DFT results

According to HSE06, orthorhombic SnO (space group Pbca) has a unit cell volume of 338.6 Å³ and a number of formula units Z of 8. According to r2SCAN, tetragonal RuPd₄Pt₁₅ (space group P4/mmm) has a unit-cell volume of 302.8 Å³ and a number of atoms in the cell of 20. At the LDA level, cubic Cr₃Si (space group Pm-3n) shows a unit cell volume (Z = 2) of 86.94 Å³. At the PET-MAD-S 1.6 (machine-learned potential) level, Al2SSe2 (space group C2/m) shows a volume of the conventional unit cell of 408.4 Å³ and a number of atoms in the cell of 20. At the r2SCAN level, tetragonal Pt₂TiGa (space group I4/mmm) shows a volume of the conventional unit cell (Z = 2) of 119.8 Å³. At the r²SCAN+U level, rhombohedral Ba₄YMn₃O₁₂ (space group R-3m) shows a unit cell volume (hexagonal axes, Z = 3) of 833.4 Å³. According to r²SCAN+D4, rhombohedral Sb₂Te₃ (space group R-3m) has a unit cell volume (hexagonal axes, Z = 3) of 495.5 Å³. At the PBE+U level, monoclinic CuNi₂P₂O₈ (space group P2₁/c) shows a conventional cell volume (Z = 2) of 294.1 Å³ and a volume per atom of 11.31 Å³. At the PBEsol level, monoclinic Sr₂MnWO₆ (space group P2₁/c) (remark: not the ground state) shows a cell volume V of 252.1 Å³, a number of formula units Z of 2 and a volume per atom of 12.61 Å³. At the r2SCAN level, Li8PuO6 (space group R-3) shows a cell volume V (hexagonal axes) of 429.8 Å³ and a number of formula units Z of 3. At the r2SCAN level, tetragonal RbCaScN₂ (space group P-4m2) shows a cell volume V (Z = 1) of 118.5 Å³. According to MACE-MPA-0 (machine-learned potential), monoclinic V₄CN₃ (space group P2/m) has a cell volume (Z = 1) of 69.38 Å³. According to PBE, KNbO3 (space group Amm2) has a unit cell volume (Z = 2) of 134.2 Å³. According to r2SCAN, monoclinic HfZr₂C₂ (space group C2/c) has a volume of the unit cell of 309.6 Å³ and a number of atoms in the cell of 20. At the r²SCAN+rVV10 level, monoclinic ThSe₃ (space group P2₁/m) shows a unit cell volume (8 atoms) of 232.5 Å³ and a volume per atom of 29.06 Å³. According to r²SCAN+SOC, cubic Cu₇Sn (space group Fm-3m) has a unit-cell volume (Z = 4) of 408.5 Å³.